Computed values

r2SCAN shifted to the HSE06 gap gives rhombohedral Ag3Sc3TiS8 (R-3m) a refractive index n (λ → ∞) of 2.82, a high-frequency dielectric constant ε∞ of 7.95, an index of refraction n for 589 nm light of 3.45, a long-wavelength Δn of 0.118, a birefringence (λ = 589 nm) of 0.161 and an energy at which direct absorption first reaches 1 per micrometre of 1.80 eV.

r2SCAN shifted to the HSE06 gap predicts that orthorhombic La3AsO6 (Cmc2_1) has a refractive index n (λ → ∞) of 1.98, a high-frequency dielectric constant ε∞ of 3.91, an index of refraction n for 589 nm light of 2.02, a long-wavelength Δn of 0.054, a birefringence (λ = 589 nm) of 0.058 and a V-number of 32.

r2SCAN shifted to the HSE06 gap gives monoclinic Au2ScO4 (C2/c) a refractive index n (λ → ∞) of 2.79, a high-frequency dielectric constant ε∞ of 7.76, an index of refraction n for 589 nm light of 3.01, a long-wavelength Δn of 0.143, a birefringence (λ = 589 nm) of 0.764 and an energy at which direct absorption first reaches 1 per micrometre of 1.92 eV.

r2SCAN shifted to the HSE06 gap gives La3PtGa5O14 (P321) a refractive index n (λ → ∞) of 1.95, a high-frequency dielectric constant ε∞ of 3.80, an index of refraction n for 589 nm light of 1.99, a long-wavelength Δn of 0.044, a birefringence (λ = 589 nm) of 0.048 and a V-number of 37.

r2SCAN shifted to the HSE06 gap predicts that Li2AgNpO6 (C2/m) has a refractive index n (λ → ∞) of 2.40, a high-frequency dielectric constant ε∞ of 5.74, an index of refraction n for 589 nm light of 2.74, a long-wavelength Δn of 0.393, a birefringence (λ = 589 nm) of 0.674 and an energy at which direct absorption first reaches 1 per micrometre of 2.01 eV.

r2SCAN+rVV10 shifted to the HSE06 gap predicts that rhombohedral K8OBr3Cl3 (R-3m) has a refractive index n (λ → ∞) of 1.54, a high-frequency dielectric constant ε∞ of 2.37, an index of refraction n for 589 nm light of 1.56, a long-wavelength Δn of 0.003, a birefringence (λ = 589 nm) of 0.003 and a V-number of 30.

r2SCAN shifted to the HSE06 gap+SOC predicts that cubic CdZn3Te4 (P-43m) has a refractive index n (λ → ∞) of 2.72, a high-frequency dielectric constant ε∞ of 7.41, an index of refraction n for 589 nm light of 3.04, an energy at which direct absorption first reaches 1 per micrometre of 1.84 eV, a computed onset energy in excess of the band gap Eg of 0.07 eV and an energy at which direct absorption first reaches 10 per micrometre of 3.03 eV.

r2SCAN+rVV10 shifted to the HSE06 gap predicts that monoclinic Tl3Tm2YS6 (C2/m) has a refractive index n (λ → ∞) of 2.59, a high-frequency dielectric constant ε∞ of 6.69, an index of refraction n for 589 nm light of 2.77, a long-wavelength Δn of 0.094, a birefringence (λ = 589 nm) of 0.118 and an energy at which direct absorption first reaches 1 per micrometre of 3.31 eV.

r2SCAN shifted to the HSE06 gap predicts that cubic Rb2KIrO6 (Fm-3m) has a refractive index n (λ → ∞) of 2.42, a high-frequency dielectric constant ε∞ of 5.87, an index of refraction n for 589 nm light of 3.06, an energy at which direct absorption first reaches 1 per micrometre of 1.76 eV, a computed onset energy in excess of the band gap Eg of 0.31 eV and an energy at which direct absorption first reaches 10 per micrometre of 2.37 eV.

r2SCAN+U+rVV10 shifted to the HSE06 gap predicts that rhombohedral NaTl3MnCl6 (R-3c) has a refractive index n (λ → ∞) of 1.95, a high-frequency dielectric constant ε∞ of 3.81, an index of refraction n for 589 nm light of 2.01, a long-wavelength Δn of 0.034, a birefringence (λ = 589 nm) of 0.041 and a V-number of 25.

r2SCAN shifted to the HSE06 gap predicts that orthorhombic CuF2 (Pbcn) has a refractive index n (λ → ∞) of 1.62, a high-frequency dielectric constant ε∞ of 2.62, an index of refraction n for 589 nm light of 1.64, a long-wavelength Δn of 0.119, a birefringence (λ = 589 nm) of 0.130 and a V-number of 34.

r2SCAN shifted to the HSE06 gap gives BaNbF6 (P-1) a refractive index n (λ → ∞) of 1.59, a high-frequency dielectric constant ε∞ of 2.51, an index of refraction n for 589 nm light of 1.60, a long-wavelength Δn of 0.046, a birefringence (λ = 589 nm) of 0.048 and an energy at which direct absorption first reaches 1 per micrometre of 3.78 eV.

r2SCAN shifted to the HSE06 gap gives TlAc(SeO4)2 (C2/m) a refractive index n (λ → ∞) of 1.75, a high-frequency dielectric constant ε∞ of 3.07, an index of refraction n for 589 nm light of 1.78, a long-wavelength Δn of 0.064, a birefringence (λ = 589 nm) of 0.067 and a V-number of 41.

r2SCAN+U shifted to the HSE06 gap predicts that rhombohedral KTl2UI6 (R3) has a refractive index n (λ → ∞) of 1.98, a high-frequency dielectric constant ε∞ of 3.91, an index of refraction n for 589 nm light of 2.07, a long-wavelength Δn of 0.022, a birefringence (λ = 589 nm) of 0.026 and a V-number of 13.

r2SCAN shifted to the HSE06 gap gives orthorhombic RaTa6O16 (Amm2) a refractive index n (λ → ∞) of 2.15, a high-frequency dielectric constant ε∞ of 4.63, an index of refraction n for 589 nm light of 2.22, a long-wavelength Δn of 0.212, a birefringence (λ = 589 nm) of 0.250 and a V-number of 25.

r2SCAN+U+rVV10 shifted to the HSE06 gap gives monoclinic RbMn2Br6 (C2/m) a refractive index n (λ → ∞) of 2.37, a high-frequency dielectric constant ε∞ of 5.62, an index of refraction n for 589 nm light of 1.94, a long-wavelength Δn of 1.199, a birefringence (λ = 589 nm) of 0.595 and an energy at which direct absorption first reaches 1 per micrometre of 0.74 eV.